Calculated properties

Q: What does LDA give for MoSnS2Te2 (P-3m1) (on the lattice of ZrSnS2Te2)?
A: The spin polarization near the Fermi level is 8.20 % and the maximum spin magnetic moment on a single atom is 1.496 μB.